First-principles data

a photodiode's simulation (drift-diffusion, with HSE06's gap and carriers and r2SCAN's spectrum) run on GaZn2CuTe4 in I-42m (remark: for evenly absorbed light, since the calculation absorbs none) finished: photodiode bandwidth = 12.19 GHz, saturation current density = 1912.6 A/cm²